Task: estimate the PBE0 result for a complex of the O vacancy and the H interstitial in zircon-type hafnium(IV) silicate.
Answer: charge-state transition level (-1/-2) referenced to the VBM 6.43 eV and charge-state transition level (-2/-3) referenced to the VBM 6.92 eV

Task: estimate the r²SCAN+rVV10 result for orthorhombic V2B3(111) on top of hexagonal AuSn(0001).
Answer: shortest interatomic distance across the interface 2.05 angstrom